Computed values

F17 La5 Sr1 (space group P1, No. 1)
functional: r2SCAN
unit cell volume: 328.4 Å³
number of formula units Z: 1
volume per atom: 14.28 Å³

Pd2 V1 W1 (space group Cmmm, No. 65)
functional: HSE06
volume of the unit cell (8 atoms): 115.2 Å³

C1 Nb1 Ta1 Te1 (space group Imm2, No. 44)
functional: PET-MAD-S 1.6 (machine-learned potential)
unit cell volume: 132.4 Å³
number of formula units Z: 2

Al1 Cu2 Ga1 S1 Se3 (space group P1, No. 1)
functional: LDA
conventional cell volume: 160.3 Å³
number of formula units Z: 1

Fe1 Ge2 Tb1 Y2 (space group Pnma, No. 62)
functional: PBE
unit cell volume: 540.7 Å³
number of formula units Z: 4
volume per atom: 22.53 Å³

Ba1 Ir1 O4 Sr1 (space group I4mm, No. 107)
functional: PBE
volume of the conventional unit cell (Z = 2): 210.9 Å³
volume per atom: 15.06 Å³

Zn4TeS3 (space group I-42m)
functional: HSEsol
cell volume V: 339.8 Å³
number of formula units Z: 2
volume per atom: 21.24 Å³

Bi2OSe2 (space group P4/nmm)
functional: vdW-DF3-opt2
cell volume V: 241.9 Å³
number of atoms in the cell: 10

K2TaNCl4 (space group P4mm)
functional: r2SCAN+rVV10
unit-cell volume: 199.7 Å³
number of atoms in the cell: 8
volume per atom: 24.96 Å³

In1 Nb1 V2 (space group P4/mmm, No. 123)
functional: MACE-MPA-0 (machine-learned potential)
unit cell volume: 66.99 Å³
number of formula units Z: 1
volume per atom: 16.75 Å³

Co1 Hf1 In1 Pd1 (space group F-43m, No. 216)
functional: MACE-MPA-0 (machine-learned potential)
cell volume V (Z = 4): 264.0 Å³

Bi1 O3 V1 (space group P4mm, No. 99)
functional: MACE-MPA-0 (machine-learned potential)
cell volume V: 65.74 Å³
number of formula units Z: 1

Ni1 Pt1 V1 (space group Imm2, No. 44)
functional: PBE
unit-cell volume: 78.87 Å³
number of atoms in the cell: 6

Al1 In1 N1 Sb1 (space group R3m, No. 160)
functional: LDA
conventional cell volume (hexagonal axes, Z = 3): 250.4 Å³
volume per atom: 20.86 Å³

Hf1 N2 V1 (space group P4/mmm, No. 123)
functional: r2SCAN
remark: doubtful
conventional cell volume (Z = 1): 42.41 Å³
volume per atom: 10.60 Å³

As3 Ge2 Mg2 P1 (space group C2, No. 5)
functional: PBEsol
unit cell volume: 382.7 Å³
number of formula units Z: 2
volume per atom: 23.92 Å³

hexagonal La2O3 (space group P-3m1)
functional: r2SCAN
unit-cell volume (5 atoms): 82.16 Å³
volume per atom: 16.43 Å³

Ag1 Au4 Pd7 (space group P-1, No. 2)
functional: r2SCAN
volume of the conventional unit cell (Z = 1): 191.4 Å³

O3 Si1 Tl1 (space group P-31m, No. 162)
functional: PBEsol
unit cell volume: 146.3 Å³
number of formula units Z: 2

RbAuTe (space group P63/mmc)
functional: PET-OMat-S (machine-learned potential)
volume of the conventional unit cell (6 atoms): 211.9 Å³
volume per atom: 35.32 Å³

Ge1 Nb1 Y1 (space group P4/nmm, No. 129)
functional: r2SCAN
volume of the unit cell: 127.3 Å³
number of atoms in the cell: 6
volume per atom: 21.22 Å³

Ga3 La7 (space group P63mc, No. 186)
functional: r2SCAN
unit cell volume (20 atoms): 656.6 Å³

Cu1 Pt7 (space group Fm-3m, No. 225)
functional: SG4
unit cell volume (Z = 4): 465.8 Å³
volume per atom: 14.56 Å³

Ag1 W1 (space group Pm-3m, No. 221)
functional: PET-OMat-S (machine-learned potential)
volume of the unit cell (2 atoms): 33.21 Å³